r2SCAN meta-GGA gives Co6ZnGa5 in P-3m1 a magnetic moment of 0.00 μB per formula unit.

DFT-LDA gives PtNi15 in P-6m2 (remark: another spin order may be lower) a total magnetic moment per formula unit of 8.60 Bohr magnetons.

r2SCAN meta-GGA predicts that Mn6Be7 in I4/mmm has a total magnetic moment per formula unit of 0.00 Bohr magnetons.

r2SCAN meta-GGA gives ScTi2W in Fm-3m a total moment μ_tot of 0.00 μB per formula unit.

r2SCAN meta-GGA predicts that ErHfN2 in P6_3/mmc (remark: 4f moments left out; the magnetic order is undecided) has a total magnetic moment of 0.21 μB/formula unit.

DFT (PBE) predicts that CeTc2P2 in I4/mmm has a net moment per formula unit of 0.00 μB.

r2SCAN meta-GGA gives Cu3Ni2O5 in P1 a magnetic moment of 0.00 μB per formula unit.

v2-sregTM predicts that LuVF6 in Fm-3m (remark: another spin order may be lower) has a magnetic moment of 2.0 μB/formula unit.

r2SCAN meta-GGA gives Na5OsO6 in C2/m a magnetic moment of 0.00 μB per formula unit.

DFT-LDA gives CoAuAg6In4 in Cm (remark: another spin order may be lower) a magnetic moment of 0.93 μB/formula unit.

vdW-DF-cx predicts that InVAs2I2 in Cm (remark: another spin order may be lower) has a net moment of 0.84 μB/formula unit.

r2SCAN+rVV10 predicts that ReSb7Te16F48 in P1 (remark: the magnetic order is undecided) has a total spin moment per formula unit of 2.00 μB.

r2SCAN meta-GGA predicts that KBaSrBiO5 in Cc has a total moment μ_tot of 0.00 μB per formula unit.

DFT (PBEsol) gives Hf5Ir3B in P6_3/mcm a magnetic moment of 0.00 μB per formula unit.

DFT-LDA gives Co3PdB2 in Fmm2 (remark: another spin order may be lower) a total magnetic moment of 2.21 μB per formula unit.

r2SCAN+rVV10 gives YHI2 in P63/mmc a magnetic moment of 0.00 μB/formula unit.

DFT (PBE) predicts that Be2Zn in Fd-3m has a net magnetic moment of 0.00 μB/formula unit.

rev-vdW-DF2 predicts that CeNi2Al3 in P6/mmm has a total magnetic moment of 0.00 μB/formula unit.

r2SCAN meta-GGA gives Ta3NbRu2 in Cmmm a total moment μ_tot of 0.00 μB per formula unit.

r2SCAN+U predicts that CrBrCl in I4_1md has a magnetic moment of 0.00 μB per formula unit.

r2SCAN+rVV10 gives Ti5Te6Se2 in C2/m a net moment per formula unit of 0.00 μB.

DFT-LDA gives Sr2IrCuO6 in I4/m (remark: not the ground state) a magnetic moment of 1.50 μB/formula unit.

r2SCAN meta-GGA gives NpBeB4 in Pbam (remark: the magnetic order is undecided) a total magnetic moment per formula unit of 3.15 Bohr magnetons.

r2SCAN meta-GGA gives Ca2GdSbO6 in Pc a magnetic moment per formula unit of 7.0 μB.